DFT results

crystal & symmetry & functional & result \\
\hline
Hf3O & P6322, #182 & r²SCAN & energy above the hull (EAH) 12 meV atom⁻¹; cohesive energy E_c 6.94 eV atom⁻¹; DOS at the Fermi level 0.54 per eV per atom; bare electronic specific heat coefficient γ 5.12 mJ/(mol K²); mass density 13.37 g cm⁻³; heat of formation with spin-orbit effects included -1.452 eV atom⁻¹ \\
InSnSb & Cm, #8 & r²SCAN+rVV10 & energy above the hull (EAH) 137 meV atom⁻¹; cohesive energy E_c 2.97 eV atom⁻¹; DOS at the Fermi level 0.38 per eV per atom; bare electronic specific heat coefficient γ 2.67 mJ/(mol K²); mass density 7.18 g cm⁻³; heat of formation with spin-orbit effects included 0.003 eV atom⁻¹ \\
Sr9In4N & I4/m, #87 & r²SCAN & energy above the hull (EAH) 26 meV atom⁻¹; cohesive energy E_c 2.67 eV atom⁻¹; DOS at the Fermi level 0.82 per eV per atom; bare electronic specific heat coefficient γ 27.0 mJ/(mol K²); mass density 4.12 g cm⁻³ \\
Ba4AgAu3 & Pmm2 & r²SCAN & energy above the hull (EAH) 3 meV atom⁻¹; cohesive energy E_c 3.32 eV atom⁻¹; DOS at the Fermi level 0.74 per eV per atom; bare electronic specific heat coefficient γ 13.92 mJ/(mol K²); mass density 7.56 g cm⁻³; heat of formation with spin-orbit effects included -0.650 eV atom⁻¹ \\